DFT results

Task: estimate the r²SCAN shifted to the HSE06 gap result for B2CdHfO6 [R-3].
Answer: onset of direct absorption at 1 per μm 6.37 eV, computed onset above band gap 0.66 eV, onset of direct absorption at 10 per μm 6.77 eV, direct absorption at 589 nm 0.00 per μm and efficiency of an ideal solar cell 0.5 μm thick by direct absorption 0.0 %

Task: estimate the r²SCAN+rVV10 shifted to the HSE06 gap result for K2Sc2NpS6 [C2/m].
Answer: onset of direct absorption at 1 per μm 3.16 eV, computed onset above band gap 0.25 eV, onset of direct absorption at 10 per μm 3.77 eV, direct absorption at 589 nm 0.00 per μm and efficiency of an ideal solar cell 0.5 μm thick by direct absorption 2.6 %

Task: estimate the r²SCAN+U shifted to the HSE06 gap result for FeLi2O8S2 [P2_1/c].
Answer: onset of direct absorption at 1 per μm 5.75 eV, computed onset above band gap 1.54 eV, onset of direct absorption at 10 per μm 6.40 eV, direct absorption at 589 nm 0.00 per μm and efficiency of an ideal solar cell 0.5 μm thick by direct absorption 0.0 %

Task: estimate the r²SCAN+U+rVV10 shifted to the HSE06 gap result for Cl6HfV [P-31c].
Answer: onset of direct absorption at 1 per μm 3.33 eV, computed onset above band gap 0.05 eV, onset of direct absorption at 10 per μm 3.45 eV, direct absorption at 589 nm 0.00 per μm and efficiency of an ideal solar cell 0.5 μm thick by direct absorption 1.8 %

Task: estimate the r²SCAN+U shifted to the HSE06 gap result for NiPt(BO3)2 [R-3].
Answer: onset of direct absorption at 1 per μm 4.03 eV, computed onset above band gap 0.13 eV, onset of direct absorption at 10 per μm 4.25 eV, direct absorption at 589 nm 0.00 per μm and efficiency of an ideal solar cell 0.5 μm thick by direct absorption 0.0 %

Q: What does r²SCAN+rVV10 shifted to the HSE06 gap give for Tl4BiF7 [C2/m]?
A: The onset of direct absorption at 1 per μm is 3.97 eV, the computed onset above band gap is 0.22 eV, the onset of direct absorption at 10 per μm is 4.20 eV, the direct absorption at 589 nm is 0.00 per μm and the efficiency of an ideal solar cell 0.5 μm thick by direct absorption is 0.0 %.

Task: estimate the r²SCAN+rVV10 shifted to the HSE06 gap result for C10H9N3O2S [P-1].
Answer: onset of direct absorption at 1 per μm 3.98 eV, computed onset above band gap 0.10 eV, onset of direct absorption at 10 per μm 4.36 eV, direct absorption at 589 nm 0.00 per μm and efficiency of an ideal solar cell 0.5 μm thick by direct absorption 0.0 %

Task: estimate the r²SCAN+U shifted to the HSE06 gap result for NaCrW2O8 [P2/c].
Answer: onset of direct absorption at 1 per μm 3.67 eV, computed onset above band gap 0.21 eV, onset of direct absorption at 10 per μm 4.70 eV, direct absorption at 589 nm 0.00 per μm and efficiency of an ideal solar cell 0.5 μm thick by direct absorption 0.6 %